Computed values

Crystal & Symmetry & Functional & Interband ε_2 at 3 eV & Interband ε_2 at 5 eV \\
\hline
tetragonal Ca3Mg2Zn & P4/mmm, No. 123 & r²SCAN & 5.2 & 2.4 \\